First-principles data

crystal, symmetry, theory, result
La2RuAu, Amm2, r²SCAN, interband ε2 (3 eV) 13; interband ε2 (5 eV) 7.4
Pd2AlSn, P4/mmm, r²SCAN, interband ε2 (3 eV) 8.7; interband ε2 (5 eV) 7.4
La₄Zn₃, "R3̄m, No. 166", r²SCAN, interband ε2 (3 eV) 8.1; interband ε2 (5 eV) 4.5
Nb₂IrTe₆, "C2/m, No. 12", r²SCAN+rVV10, interband ε2 (0.5 eV) 47; interband ε2 (0.75 eV) 30; interband ε2 (1 eV) 21; interband ε2 (1.25 eV) 16; interband ε2 (1.5 eV) 11; interband ε2 (2 eV) 7.9
LaYRhPd, "F4̄3m, No. 216", r²SCAN, interband ε2 (0.5 eV) 9.2; interband ε2 (0.75 eV) 22; interband ε2 (1 eV) 28; interband ε2 (1.25 eV) 23; interband ε2 (1.5 eV) 16; interband ε2 (2 eV) 17
Nb2Zn2Al, Cmmm, r²SCAN, interband ε2 (3 eV) 14; interband ε2 (5 eV) 11
Pd₂CuAu, "R3̄m, No. 166", r²SCAN, interband ε2 (0.5 eV) 42; interband ε2 (0.75 eV) 38; interband ε2 (1 eV) 31; interband ε2 (1.25 eV) 29; interband ε2 (1.5 eV) 26; interband ε2 (2 eV) 18
La₃Au₃Si₂, "Cmcm, No. 63", r²SCAN, interband ε2 (0.5 eV) 39; interband ε2 (0.75 eV) 34; interband ε2 (1 eV) 31; interband ε2 (1.25 eV) 28; interband ε2 (1.5 eV) 24; interband ε2 (2 eV) 17